First-principles data

formula  symmetry  method  absorption threshold for vertical transitions at α = 1 μm⁻¹ [eV]  calculated absorption onset energy minus bandgap [eV]  absorption threshold for vertical transitions at α = 10 μm⁻¹ [eV]  α_dir(589 nm) [per μm]  ideal solar cell efficiency for a 0.5 μm thick absorber with direct absorption only [%]
BaMg₂Cl₆  No. 162  r²SCAN+rVV10 shifted to the HSE06 gap  7.03  0.08  7.41  0.00  0.0